First-principles data

DFT-r2SCAN run on ZrAu6Al (C2/m, no. 12) finished: interband ε2 (3 eV) = 15, interband ε2 (5 eV) = 7.0
DFT-r2SCAN run on SrCa2Mg2In2 (R-3m, no. 166) finished: interband ε2 (0.5 eV) = 16, interband ε2 (0.75 eV) = 18, interband ε2 (1 eV) = 23, interband ε2 (1.25 eV) = 24, interband ε2 (1.5 eV) = 33, interband ε2 (2 eV) = 18
DFT-r2SCAN run on CaAl7 (Fm-3m) finished: interband ε2 (0.5 eV) = 149, interband ε2 (0.75 eV) = 58, interband ε2 (1 eV) = 47, interband ε2 (1.25 eV) = 63, interband ε2 (1.5 eV) = 53, interband ε2 (2 eV) = 31
DFT-r2SCAN run on filled skutterudite PrOs4As12 finished: interband ε2 (3 eV) = 18, interband ε2 (5 eV) = 16